Within r2SCAN+rVV10, KMo3Te3(21-30) (P63/m) (terminated by Te over half a layer of Mo2Te4, K, 2 Mo, Te and 2 Mo) is found to have an outer atoms move out from slab middle (Te) of -0.03 Å. CrTaF6(112) (I4/mmm) (terminated by half a layer of F over F) was studied in r2SCAN meta-GGA, where its outer atoms move out from slab middle (F) equals -0.07 Å. Within r2SCAN meta-GGA, the (101) surface of YbOs2Si2 (I4/mmm) (ending in half a plane of Yb over Os) is found to have an outer atoms move out from slab middle (Yb) of -0.26 Å. BiCu3S4(001) (I-42m) (terminated by half a layer of Cu over 2 S) was studied in r2SCAN meta-GGA, where its outer atoms move out from slab middle (Cu) equals -1.07 Å. Within r2SCAN meta-GGA, the (110) surface of AuSn (P21/m) (ending in AuSn over AuSn) is found to have an outer atoms move out from slab middle (Sn) of -0.06 Å and an outer atoms move out from slab middle (Au) of -0.06 Å. Within r2SCAN meta-GGA, CoGeS(010) (P21/c) (terminated by GeS over Co) is found to have an outer atoms move out from slab middle (S) of 0.01 Å and an outer atoms move out from slab middle (Ge) of -0.05 Å. Within r2SCAN meta-GGA, Mg5Zn2(20-1) (C2/c) (terminated by MgZn over Mg) is found to have an outer atoms move out from slab middle (Zn) of -0.05 Å and an outer atoms move out from slab middle (Mg) of -0.12 Å. ABW-type LiZnPO4·H2O(110) (terminated by H over O, half a layer of Li2H4, O, O, H and ZnPO2) was studied in r2SCAN meta-GGA, where its outer atoms move out from slab middle (H) equals -1.38 Å. Within r2SCAN+rVV10, La6Sb5Te(131) (C2/m) (terminated by La6Sb5Te over La6Sb5Te) is found to have an outer atoms move out from slab middle (La) of -0.12 Å, an outer atoms move out from slab middle (Sb) of 0.06 Å and an outer atoms move out from slab middle (Te) of 0.09 Å.